{"formula": "M'-LuTaO4", "sg": "P2/c", "case": "interstitial Lu", "xc": "r2SCAN with HSE06 band edges", "zero phonon line (hole capture at charge +2) [eV]": 4.09, "relaxation energy (hole capture at charge +2) [eV]": 0.71, "mean phonon energy (hole capture at charge +2) [meV]": 62, "classical barrier to nonradiative capture (hole capture at charge +2) [eV]": 4.05, "emission peak if radiative (hole capture at charge +2) [eV]": 3.38, "emission width at 300 K (hole capture at charge +2) [eV]": 0.54}
{"formula": "wolframite-type ScTaO₄", "sg": "P2/c, No. 13", "case": "titanium substituting for tantalum (Ti(Ta))", "xc": "r2SCAN with HSE06 band edges", "remark": "further charges may be stable", "zero phonon line (electron capture at charge 0) [eV]": 4.68, "relaxation energy (electron capture at charge 0) [eV]": 1.24, "mean phonon energy (electron capture at charge 0) [meV]": 56, "lower bound on the Huang Rhys factor (electron capture at charge 0)": 22.1, "classical barrier to nonradiative capture (electron capture at charge 0) [eV]": 2.39, "emission peak if radiative (electron capture at charge 0) [eV]": 3.44}
{"formula": "ordered Mg₀.₅Cd₀.₅O", "sg": "R3m, No. 160", "case": "nitrogen substituting for oxygen (N(O)), Wyckoff position 3a (0, 0, 0.89)", "xc": "r2SCAN with HSE06 band edges", "zero phonon line (hole capture at charge -1) [eV]": 1.98, "relaxation energy (hole capture at charge -1) [eV]": 0.47, "mean phonon energy (hole capture at charge -1) [meV]": 48, "lower bound on the Huang Rhys factor (hole capture at charge -1)": 9.8, "classical barrier to nonradiative capture (hole capture at charge -1) [eV]": 1.23, "emission peak if radiative (hole capture at charge -1) [eV]": 1.51}
{"formula": "CaMgSi2O6", "sg": "C2/c", "case": "Al on Si's site", "xc": "r2SCAN with HSE06 band edges", "zero phonon line (electron capture at charge 0) [eV]": 4.82}
{"formula": "ordered BeGe₀.₅Si₀.₅As₂", "sg": "I4̄, No. 82", "case": "oxygen substituting for arsenic (O(As))", "xc": "r2SCAN with HSE06 band edges", "zero phonon line (hole capture at charge -1) [eV]": 0.66, "relaxation energy (hole capture at charge -1) [eV]": 0.33, "mean phonon energy (hole capture at charge -1) [meV]": 33, "lower bound on the Huang Rhys factor (hole capture at charge -1)": 10.0, "classical barrier to nonradiative capture (hole capture at charge -1) [eV]": 0.08, "emission peak if radiative (hole capture at charge -1) [eV]": 0.33}
{"formula": "RbIO4", "sg": "I41/a", "case": "F on O's site", "xc": "r2SCAN with HSE06 band edges", "zero phonon line (hole capture at charge 0) [eV]": 2.53, "classical barrier to nonradiative capture (hole capture at charge 0) [eV]": 0.12}
{"formula": "MgSe₂O₅", "sg": "Pbcn, No. 60", "case": "carbon substituting for oxygen (C(O)), Wyckoff position 4c at (0, 0.43, 0.25)", "xc": "r2SCAN with HSE06 band edges", "remark": "further charges may be stable", "zero phonon line (hole capture at charge 0) [eV]": 2.27, "relaxation energy (hole capture at charge 0) [eV]": 2.08, "mean phonon energy (hole capture at charge 0) [meV]": 21, "classical barrier to nonradiative capture (hole capture at charge 0) [eV]": 0.00}
{"formula": "Mg₂(SeO₃)F₂", "sg": "Pnma, No. 62", "case": "native fluorine interstitial (Fᵢ)", "xc": "r2SCAN with HSE06 band edges", "zero phonon line (electron capture at charge 0) [eV]": 4.30, "relaxation energy (electron capture at charge 0) [eV]": 1.90, "mean phonon energy (electron capture at charge 0) [meV]": 73, "lower bound on the Huang Rhys factor (electron capture at charge 0)": 26.2, "classical barrier to nonradiative capture (electron capture at charge 0) [eV]": 0.76, "emission peak if radiative (electron capture at charge 0) [eV]": 2.40}
{"formula": "wurtzite GaP", "case": "oxygen substituting for phosphorus (O(P))", "xc": "r2SCAN with HSE06 band edges", "zero phonon line (hole capture at charge 0) [eV]": 1.16, "relaxation energy (hole capture at charge 0) [eV]": 0.12, "emission peak if radiative (hole capture at charge 0) [eV]": 1.04, "emission width at 300 K (hole capture at charge 0) [eV]": 0.18}
{"formula": "BiGaTeO₆", "sg": "P312, No. 149", "case": "vacancy on the bismuth sublattice (V(Bi))", "xc": "r2SCAN with HSE06 band edges", "zero phonon line (electron capture at charge -2) [eV]": 2.86, "relaxation energy (electron capture at charge -2) [eV]": 1.24, "mean phonon energy (electron capture at charge -2) [meV]": 61, "lower bound on the Huang Rhys factor (electron capture at charge -2)": 20.3, "classical barrier to nonradiative capture (electron capture at charge -2) [eV]": 0.52, "emission peak if radiative (electron capture at charge -2) [eV]": 1.61}
{"formula": "KCaF₃", "sg": "Pnma, No. 62", "case": "sulfur substituting for fluorine (S(F)), 8d: 0.21, 0.54, 0.71", "xc": "r2SCAN with HSE06 band edges", "remark": "further charges may be stable", "zero phonon line (hole capture at charge -1) [eV]": 4.96, "relaxation energy (hole capture at charge -1) [eV]": 1.36, "mean phonon energy (hole capture at charge -1) [meV]": 39, "lower bound on the Huang Rhys factor (hole capture at charge -1)": 35.2, "classical barrier to nonradiative capture (hole capture at charge -1) [eV]": 2.38, "emission peak if radiative (hole capture at charge -1) [eV]": 3.60}
{"formula": "Cd₂ZnS₃", "sg": "Imm2, No. 44", "case": "native sulfur interstitial (Sᵢ)", "xc": "r2SCAN with HSE06 band edges", "zero phonon line (electron capture at charge +1) [eV]": 1.88, "relaxation energy (electron capture at charge +1) [eV]": 0.57, "mean phonon energy (electron capture at charge +1) [meV]": 27, "classical barrier to nonradiative capture (electron capture at charge +1) [eV]": 0.75, "emission peak if radiative (electron capture at charge +1) [eV]": 1.31, "emission width at 300 K (electron capture at charge +1) [eV]": 0.42}
{"formula": "moganite (SiO2)", "sg": "C2/c", "case": "interstitial O", "xc": "r2SCAN with HSE06 band edges", "zero phonon line (electron capture at charge 0) [eV]": 3.98}
{"formula": "Zn₂BeO₃", "sg": "Imm2, No. 44", "case": "nitrogen substituting for oxygen (N(O)), 4d position, fractional coordinates 0, 0.15, 0.21", "xc": "r2SCAN with HSE06 band edges", "zero phonon line (hole capture at charge -1) [eV]": 2.05, "relaxation energy (hole capture at charge -1) [eV]": 0.65, "mean phonon energy (hole capture at charge -1) [meV]": 69, "lower bound on the Huang Rhys factor (hole capture at charge -1)": 9.4, "classical barrier to nonradiative capture (hole capture at charge -1) [eV]": 0.76, "emission peak if radiative (hole capture at charge -1) [eV]": 1.40}
{"formula": "BiPS4", "sg": "Ibca", "case": "Bi vacancy, site 8e at 0 0.25 0.36", "xc": "r2SCAN+rVV10 with HSE06 band edges", "remark": "further charges may be stable", "zero phonon line (hole capture at charge 0) [eV]": 1.47, "relaxation energy (hole capture at charge 0) [eV]": 1.20}
{"formula": "SrAl₂S₄", "sg": "Fddd, No. 70", "case": "nitrogen substituting for sulfur (N(S)), Wyckoff site 32h, x = 0.01, y = 0.35, z = 0.5", "xc": "r2SCAN with HSE06 band edges", "zero phonon line (electron capture at charge 0) [eV]": 3.35, "relaxation energy (electron capture at charge 0) [eV]": 1.01, "mean phonon energy (electron capture at charge 0) [meV]": 41, "classical barrier to nonradiative capture (electron capture at charge 0) [eV]": 1.36, "emission peak if radiative (electron capture at charge 0) [eV]": 2.34, "emission width at 300 K (electron capture at charge 0) [eV]": 0.59}